We ran r2SCAN on Ca2IrPd3Ge4 in No. 115 and found that its C11 is 151 GPa, its C12 is 73.6 GPa, its C13 is 96.5 GPa, its C33 is 171 GPa, its C44 is 43.8 GPa and its C66 is 47.8 GPa.
We ran r2SCAN+U+rVV10 on CuSiF6·4H2O in P21/c and found that its energy by which the lowest altermagnetic ordering is favored over its best non-AM competitor is -0.1 meV per magnetic atom.